Simulation summary

crystal; symmetry; functional; unit-cell volume (hexagonal axes, 30 atoms) [Å³]; volume per atom [Å³]
AuC2GaO6; R-3; DFT-LDA; 310.4; 10.35